DFT results

Ga₃O₃(PO₄) [No. 160], F on the O site, 9b lattice site, (x, y, z) = (0.21, 0.79, 0.77), growth limit where this defect forms most easily
functional: r2SCAN with HSE06 band edges
formation energy with Fermi level at valence band top (charge +1): -2.90 eV
formation energy with Fermi level at valence band top (charge 0): 1.96 eV
formation energy with Fermi level at valence band top (charge -1): 6.82 eV

β-Ba₃Ge₄
functional: DFT (r2SCAN)
bulk modulus: 34 GPa

SrPtBr₄ [No. 119]
functional: r2SCAN+rVV10
mean Bader charge (Sr): 1.61 e
mean Bader charge (Pt): 0.31 e
mean Bader charge (Br): -0.48 e

Sr₅LaSe₆ [No. 12]
functional: r2SCAN+rVV10
mean interband ε2 from 800 to 2500 nm: 0.30